Computed values

AlIn$_{2}$Ga$_{3}$N$_{6}$ (Cm)
functional: DFT-LDA
unit cell volume (Z = 2): 295.5 Å³

V$_{2}$MoSe$_{4}$Te$_{2}$ (P3m1)
functional: r²SCAN+rVV10
unit cell volume (9 atoms): 206.6 Å³
volume per atom: 22.96 Å³

Ba$_{4}$SrZr$_{5}$O$_{15}$ (Cmmm)
functional: MACE-MPA-0 (machine-learned potential)
unit cell volume: 764.6 Å³
number of formula units Z: 2

Zn$_{3}$InAlSe$_{6}$ (R3)
functional: optB88-vdW
unit cell volume (hexagonal axes, Z = 3): 845.4 Å³

Ni$_{3}$Sn$_{2}$Sb$_{2}$ (C2/m)
functional: PET-OMat-S (machine-learned potential)
unit cell volume: 258.6 Å³
number of formula units Z: 2

Lu$_{2}$CS (R$\bar{3}$m)
functional: r2SCAN meta-GGA
unit cell volume (hexagonal axes): 208.0 Å³
number of formula units Z: 3

CdRh2O4 (Fd-3m)
functional: r2SCAN meta-GGA
unit cell volume (Z = 8): 680.4 Å³
volume per atom: 12.15 Å³

SrCa$_{2}$LaNi (P4/mmm)
functional: DFT (PBEsol)
unit cell volume: 173.3 Å³
number of atoms in the cell: 5
volume per atom: 34.66 Å³

BaGdO6I (P312)
functional: DFT (PBEsol)
unit cell volume: 151.6 Å³
number of formula units Z: 1
volume per atom: 16.85 Å³

AgZnGa$_{3}$ (Cmcm)
functional: r2SCAN meta-GGA
unit cell volume: 353.6 Å³
number of atoms in the cell: 20

PtPd3Si4 (Pm)
functional: r2SCAN meta-GGA
unit cell volume: 119.0 Å³
number of atoms in the cell: 8

MgPdAu6 (I4/mmm)
functional: PET-OMAD-S (machine-learned potential)
unit cell volume (16 atoms): 264.3 Å³